Calculated properties

Rb2LiYBr6 elpasolite in Fm-3m | r2SCAN+rVV10 | formation energy per atom -2.03 eV per atom
AlMnNi₂C (aluminum manganese nickel carbide) in P4/mmm, tetragonal | RPA@PBEsol (remark: doubtful: it includes the strain energy of another functional's geometry) | formation energy per atom -0.18 eV per atom
Ti₂Ca₂S₃O₃ in Fmm2, orthorhombic | HSE06 (remark: doubtful: it includes the strain energy of another functional's geometry) | formation energy per atom -2.43 eV per atom
Ag₃ClI₂ in Imm2, orthorhombic | GGA-PBEsol | formation energy per atom -0.36 eV per atom